DFT results

LaTaGe3 (P63/mmc, hexagonal) / DFT-r2SCAN / energy above hull: 0.0 meV/atom / cohesive energy: 5.32 eV/atom / states at Fermi level: 0.47 per eV per atom / unenhanced Sommerfeld coefficient: 5.55 mJ/(mol K²) / density: 8.64 g/cm³ / formation energy with spin-orbit coupling: -0.611 eV/atom
MnSeS (C2/m, monoclinic) / r²SCAN+rVV10 / energy above hull: 10 meV/atom / cohesive energy: 3.81 eV/atom / states at Fermi level: 0.12 per eV per atom / unenhanced Sommerfeld coefficient: 0.84 mJ/(mol K²) / density: 4.54 g/cm³